Formula, Symmetry, Method, Result
NbF4, I4/mmm, rVV10, unit cell volume (Z = 2) 134.2 Å³
CaMnRh, P4/nmm, r2SCAN, unit cell volume (6 atoms) 123.1 Å³
Zn3Pt2Sr, "P6/mmm, no. 191", mBEEF, unit cell volume (Z = 1) 108.8 Å³; volume per atom 18.13 Å³
La4Se3OAt4, "Cm, no. 8", rVV10, unit cell volume 897.7 Å³; number of atoms in the cell 24
MgCa2H4Te, "P4/mmm, no. 123", r2SCAN, unit cell volume 122.4 Å³; number of formula units Z 1; volume per atom 15.30 Å³
GaNiMn2N, "P4/mmm, no. 123", PBEsol, unit cell volume (Z = 1) 52.70 Å³; volume per atom 10.54 Å³
W3VN4, "P-6m2, no. 187", PET-OMAD-S (machine-learned potential), unit cell volume 77.61 Å³; number of formula units Z 1
CSi3, "P3m1, no. 156", r2SCAN, unit cell volume 117.9 Å³; number of formula units Z 2
AlBiO2Te, "I4mm, no. 107", r2SCAN, unit cell volume 187.1 Å³; number of atoms in the cell 10; volume per atom 18.71 Å³
double perovskite calcium magnesium tungstate, -, HSE06, unit cell volume (20 atoms) 231.3 Å³
Ga2Ag2La, "I4/mmm, no. 139", HSE06, unit cell volume 213.4 Å³; number of formula units Z 2
SnBaS3, "Pnma, no. 62", PBEsol, unit cell volume 501.4 Å³; number of atoms in the cell 20
TiTaW4, Cmmm, PBEsol, unit cell volume (12 atoms) 191.0 Å³
Ni3LiGe, "Cmcm, no. 63", r2SCAN, unit cell volume (Z = 4) 218.0 Å³; volume per atom 10.90 Å³
Bi2SnMg, "P4/mmm, no. 123", PET-OMat-S (machine-learned potential), unit cell volume 114.5 Å³; number of formula units Z 1; volume per atom 28.62 Å³
AgNi2Sn, Fm-3m, SevenNet-l3i5 (machine-learned potential), unit cell volume (16 atoms) 238.2 Å³